Computed values

* monoclinic V$_2$O$_5$(001) covered by orthorhombic LaOS(110): r2SCAN+rVV10 work of separation per unit area 0.771 J/m2, shortest interatomic distance across the interface 2.56 Å, interfacial dipole shift -3.60 eV
* In$_3$La$_9$O$_2$ [#164]: r2SCAN d ln μ/d ln V of the magnetic moment μ 3.22, bulk modulus of elasticity 50.8 GPa
* VHCl₄ [C2/c]: r2SCAN+U+rVV10 shifted to the HSE06 gap n (E ∥ b, λ = 589 nm) 1.85, principal refractive index at 589 nm (axis inclined 18° to c) 1.85, refractive index at 589 nm in a direction 15° from the a axis 1.95
* PdNi2Zn [P4/mmm]: PBEsol magnetic moment 0.29 μB per atom